Compound; Space group; Functional; Result
In7AlAs8S32; I-4; HSEsol; "volume of the unit cell 2412 Å³; number of atoms in the cell 96; volume per atom 25.13 Å³"
GaAl3PAs3; Cm; GFN1-xTB (tight binding); volume of the unit cell (16 atoms) 351.8 Å³
TaSn; I4/mmm; PBEsol; "volume of the unit cell 176.4 Å³; number of atoms in the cell 8"
rock salt BaS; -; PBEsol; volume of the unit cell (Z = 4) 255.9 Å³
Fe7Ga5BSi2; Pmma; PBE; volume of the unit cell (30 atoms) 349.8 Å³
CuTlO2; R-3m; AM05; "volume of the unit cell (hexagonal axes) 184.7 Å³; number of formula units Z 3; volume per atom 15.39 Å³"
Sr2YCoO5; Pnma; r2SCAN+U; "volume of the unit cell 491.8 Å³; number of atoms in the cell 36; volume per atom 13.66 Å³"
AlB3Sb3As; Pm; optB88-vdW; "volume of the unit cell 159.4 Å³; number of formula units Z 1"